Calculated properties

r2SCAN + spin-orbit coupling gives hole transport in orthorhombic Ag2S (silver sulfide) (#19) (remark: The undoped crystal's own electrons and holes change the coefficient by 10 μV/K or more up to 10²⁰ per cm³ at 300 K, up to 10²⁰ at 600 K and up to 10²⁰ at 900 K, and the second set's often at heavier doping and lower temperature too. Those values, of which some even have their sign reversed, hang on the overlap, and on giving electrons and holes the same relaxation time. r2SCAN can close a real gap. HSE06 gives these bands a gap of 0.11 eV) a highest power factor over relaxation time (with a coefficient of at least 100 microvolt per K, 300 K) of 4.4 ×10¹⁰ W/(m K² s) and a highest power factor over relaxation time (with a coefficient of at least 100 microvolt per K, 600 K) of 19 ×10¹⁰ W/(m K² s).